Simulation summary

[r²SCAN] KSbClF3 (Pbca): ΔE(VB1–VB2) = 0.00 eV
[r2SCAN+rVV10] Ge₂OF₂ (C2/m): ΔE(VB1–VB2) = 0.34 eV
[r2SCAN+rVV10] In7AlAs8 (F-43m): ΔE(VB1–VB2) = 0.00 eV
[r2SCAN+rVV10] BaSi₂S₅ (Fd3̄m): ΔE(VB1–VB2) = 0.00 eV
[r²SCAN] Li₃Al(BO₃)₂ (P1̄): ΔE(VB1–VB2) = 0.06 eV
[r²SCAN] Na₃Ag₅Cl₈ (R3̄m): ΔE(VB1–VB2) = 0.00 eV
[r2SCAN+rVV10] C₁₂H₈F₂N₂ (P2₁/c): ΔE(VB1–VB2) = 0.00 eV
[r2SCAN+rVV10] C₅H₅AgO₄ (P2₁): ΔE(VB1–VB2) = 0.00 eV
[r²SCAN] Tl₃Sc(PO₄)₂ (P3̄m1): ΔE(VB1–VB2) = 0.00 eV
[r2SCAN+rVV10] K₃InSe₃ (C2/m): ΔE(VB1–VB2) = 0.05 eV
[r2SCAN+rVV10] CsTl₂PaBr₈ (P2/m): ΔE(VB1–VB2) = 0.22 eV
[r2SCAN+rVV10] ordered CdTe₀.₂Se₀.₈ (P3m1): ΔE(VB1–VB2) = 0.00 eV
[r²SCAN] La₂OS₂ (Ibam): ΔE(VB1–VB2) = 0.00 eV
[r²SCAN] Na₃BiSc₂Se₆ (C2/m): ΔE(VB1–VB2) = 0.14 eV
[r²SCAN] Na₃Mg(CO₃)₂Cl (Fd3̄): ΔE(VB1–VB2) = 0.00 eV
[r²SCAN] KThP3O10 (P212121): ΔE(VB1–VB2) = 0.00 eV
[r2SCAN+rVV10] C₁₈H₁₀S₂ (P2₁/c): ΔE(VB1–VB2) = 0.09 eV
[r²SCAN] delafossite CuTaN2 (R-3m): ΔE(VB1–VB2) = 0.00 eV
[r2SCAN+rVV10] Fr₂Cu₂TiTe₄ (C222): ΔE(VB1–VB2) = 0.29 eV
[r²SCAN] LiAgS (Cmme): ΔE(VB1–VB2) = 0.50 eV
[r2SCAN+rVV10] C₇H₅Cl₅OTi (P1̄): ΔE(VB1–VB2) = 0.04 eV
[r²SCAN] CsK2AlO3 (C2/m): ΔE(VB1–VB2) = 0.02 eV
[r²SCAN] ordered MgSe₀.₈S₀.₂ (Immm): ΔE(VB1–VB2) = 0.08 eV
[r²SCAN] ZrRuIrAl (F-43m): ΔE(VB1–VB2) = 0.00 eV